First-principles data

Within r2SCAN+rVV10, rhombohedral ordered Ba₀.₅Sr₀.₅S (No. 166) is found to have a root-mean-square displacement of Ba along one axis at 298 K of 0.095 angstrom, a root-mean-square displacement of Sr along one axis at 298 K of 0.095 angstrom and a root-mean-square displacement of S along one axis at 298 K of 0.098 angstrom. orthorhombic HoS₃Sc (No. 62) was studied in r²SCAN, where its root-mean-square displacement of Ho along one axis at 298 K equals 0.101 angstrom, its root-mean-square displacement of Sc along one axis at 298 K equals 0.087 angstrom and its root-mean-square displacement of S along one axis at 298 K equals 0.096 angstrom. rhombohedral CaIn₂O₆Sn (No. 146) was studied in r²SCAN, where its root-mean-square displacement of Ca along one axis at 298 K equals 0.077 angstrom, its root-mean-square displacement of In along one axis at 298 K equals 0.066 angstrom, its root-mean-square displacement of Sn along one axis at 298 K equals 0.060 angstrom and its root-mean-square displacement of O along one axis at 298 K equals 0.078 angstrom. Within r2SCAN+rVV10, tetragonal Mg₂Se₄Si (No. 121) is found to have a root-mean-square displacement of Mg along one axis at 298 K of 0.132 angstrom, a root-mean-square displacement of Si along one axis at 298 K of 0.110 angstrom and a root-mean-square displacement of Se along one axis at 298 K of 0.125 angstrom.